{"formula": "trigonal tellurium", "sg": "P3₁21, trigonal", "xc": "PBE+D3(BJ)", "volume of the conventional unit cell [Å³]": 96.11, "number of atoms in the cell": 3}
{"formula": "elpasolite Rb₂NaYF₆", "xc": "PBE", "unit cell volume [Å³]": 727.9, "number of formula units Z": 4, "volume per atom [Å³]": 18.20}
{"formula": "rhombohedral C2 Hf5 N3", "sg": "R3̄m, rhombohedral", "xc": "PBEsol", "cell volume (hexagonal axes, Z = 3) [Å³]": 352.2}
{"formula": "NiAs-type chromium antimonide", "xc": "PBE", "unit cell volume (Z = 2) [Å³]": 81.40}
{"formula": "orthorhombic O3 Sr1", "sg": "Aea2, orthorhombic", "xc": "HSE06", "unit-cell volume (16 atoms) [Å³]": 230.8}
{"formula": "NiSnTe3", "sg": "P21/m", "xc": "r2SCAN+rVV10", "unit cell volume [Å³]": 1071, "number of formula units Z": 8}
{"formula": "rhombohedral Co3 Lu1", "sg": "R3̄m, rhombohedral", "xc": "r2SCAN", "unit cell volume (hexagonal axes) [Å³]": 506.2, "number of formula units Z": 9}
{"formula": "trigonal Cl6 Cs1 Ge1 Sb1", "sg": "P312, trigonal", "xc": "PET-OMAD-S (machine-learned potential)", "unit cell volume [Å³]": 313.1, "number of atoms in the cell": 9, "volume per atom [Å³]": 34.79}
{"formula": "orthorhombic Ca1 Fe1 N4 Zr2", "sg": "Cmcm, orthorhombic", "xc": "r2SCAN", "cell volume (Z = 4) [Å³]": 402.2}
{"formula": "monoclinic Au1 Ca2 Si1", "sg": "P2₁/m, monoclinic", "xc": "r2SCAN", "unit cell volume [Å³]": 199.8, "number of formula units Z": 2}
{"formula": "RbNaY2O4", "sg": "P-6m2", "xc": "r2SCAN", "cell volume V [Å³]": 124.2, "number of formula units Z": 1}
{"formula": "orthorhombic manganese hexafluorozirconate", "sg": "Imma, orthorhombic", "xc": "r2SCAN+U", "conventional cell volume [Å³]": 702.7, "number of formula units Z": 4}
{"formula": "K2SnAs2", "sg": "Ibam", "xc": "r2SCAN+rVV10", "cell volume V [Å³]": 662.6, "number of formula units Z": 4, "volume per atom [Å³]": 33.13}
{"formula": "tetragonal Ni1 Ru1 Y2", "sg": "P4/mmm, tetragonal", "xc": "HSE06", "volume of the conventional unit cell [Å³]": 77.27, "number of atoms in the cell": 4, "volume per atom [Å³]": 19.32}
{"formula": "trigonal Cu1 Fe8 Ga7 O48 Te8", "sg": "P312, trigonal", "xc": "HSE06", "volume of the unit cell (72 atoms) [Å³]": 756.0}
{"formula": "orthorhombic aluminum nitride", "sg": "Fmm2, orthorhombic", "xc": "rVV10", "unit cell volume [Å³]": 101.9, "number of formula units Z": 4, "volume per atom [Å³]": 12.73}